Q: What does r²SCAN+rVV10 give for paracostibite (CoSbS)?
A: The cell volume V is 399.1 Å³ and the number of atoms in the cell is 24.

Task: estimate the DFT-r2SCAN result for Sc2VIr5B2 [P4/mbm].
Answer: volume of the conventional unit cell 269.0 Å³ and number of atoms in the cell 20

Task: estimate the DFT-r2SCAN result for Ca2Ga2As [R-3m].
Answer: unit cell volume (hexagonal axes) 704.1 Å³ and number of atoms in the cell 30

Q: What does HISS+SOC give for MoPtTi [Cmmm]?
A: The unit cell volume (Z = 4) is 182.7 Å³ and the volume per atom is 15.22 Å³.